DFT results

white P [P-1, No. 2] by CCSD(T) on pairs of molecules (with Hartree-Fock, MP2 and D4 for the rest) -> coupled-cluster CCSD(T) lattice energy E_latt 67.3 kJ/mol